Calculations on Ti2Si5 (#115) with PET-MAD, harmonic, at constant volume, on a structure that the potential relaxed and DFT didn't yield a harmonic heat capacity at 298 K by a learned potential of 147.0 J/(mol K).